First-principles data

Q: What does DFT (r2SCAN) give for Ir-193 Moessbauer spectrometry of ScMg2Ir2 (No. 65)?
A: The Ir isomer shift relative to Ir metal is 0.48 mm/s.

Q: What does DFT (r2SCAN) give for the 193Ir Mössbauer spectrum of WIrP (Pnma)?
A: The Ir isomer shift relative to Ir metal is -0.29 mm/s.

Q: What does r²SCAN+rVV10 give for the 193Ir Mössbauer spectrum of TlIrO3 (R-3)?
A: The Ir isomer shift relative to Ir metal is -0.24 mm/s.

Task: estimate the DFT (r2SCAN) result for Ir-193 Moessbauer spectrometry of Ba6IrPdAg2 (No. 146).
Answer: Ir isomer shift relative to Ir metal 3.14 mm/s

Q: What does DFT (r2SCAN) give for the 193Ir Mössbauer spectrum of Ir2AuSn4 (R-3m)?
A: The Ir isomer shift relative to Ir metal is -0.10 mm/s.

Task: estimate the DFT (r2SCAN) result for the 193Ir Mössbauer spectrum of TbIrSi3 (I4mm).
Answer: Ir isomer shift relative to Ir metal 0.80 mm/s

Q: What does DFT (r2SCAN) give for Ir-193 Moessbauer spectrometry of Mn2RhIr (No. 139)?
A: The Ir isomer shift relative to Ir metal is 0.92 mm/s.

Q: What does DFT (r2SCAN) give for the 193Ir Mössbauer spectrum of Mg3RhIr2In3 (P-62m)?
A: The Ir isomer shift relative to Ir metal is -0.20 mm/s.

Task: estimate the DFT (r2SCAN) result for the 193Ir Mössbauer spectrum of Mg6IrPt5 (P2/m).
Answer: Ir isomer shift relative to Ir metal -0.39 mm/s

Q: What does DFT (r2SCAN) give for the 193Ir Mössbauer spectrum of IrZn4 (Im-3m)?
A: The Ir isomer shift relative to Ir metal is 0.46 mm/s and the QS(Ir) is 0.00 mm/s.

Task: estimate the DFT (r2SCAN) result for Ir-193 Moessbauer spectrometry of La2IrSn2 (No. 12).
Answer: Ir isomer shift relative to Ir metal 0.33 mm/s

Task: estimate the r²SCAN+rVV10 result for the 193Ir Mössbauer spectrum of IrTe6Cl3 (R-3c).
Answer: Ir isomer shift relative to Ir metal -0.90 mm/s